Calculated properties

Crystal & Symmetry & Functional & Result \\
\hline
monoclinic C₂H₁₀Li₂N₂O₈S₂ & No. 15 & r2SCAN+rVV10 & unit cell volume (104 atoms) 876.7 Å³ \\
rhombohedral Pb₂CGe & No. 160 & PBEsol & unit cell volume (hexagonal axes) 306.3 Å³; number of formula units Z 3; volume per atom 25.52 Å³ \\
tetragonal GdNiBC & No. 129 & r2SCAN & unit cell volume (Z = 2) 98.48 Å³ \\
Ta2VC3 & I4/mmm & r2SCAN & unit cell volume 127.0 Å³; number of atoms in the cell 12; volume per atom 10.58 Å³ \\
YNi3Cu2 & P6/mmm & r2SCAN & volume of the conventional unit cell (6 atoms) 81.84 Å³; volume per atom 13.64 Å³ \\
hexagonal YFeCo₃B & No. 191 & r2SCAN & unit cell volume 151.0 Å³; number of formula units Z 2 \\
rhombohedral ordered Sc₀.₇₅In₀.₁₂₅Ga₀.₁₂₅N & No. 160 & PET-OMat-S+D3(BJ) (machine-learned potential) & conventional cell volume (hexagonal axes, 48 atoms) 537.7 Å³ \\
Cu2FeGaS4 & I-4 & r2SCAN+rVV10 & unit cell volume (Z = 2) 291.5 Å³ \\